Computed values

Within r2SCAN+U+rVV10, CoAgF$_{6}$ (P-1, #2) is found to have a computed electronic band gap of 0.87 eV.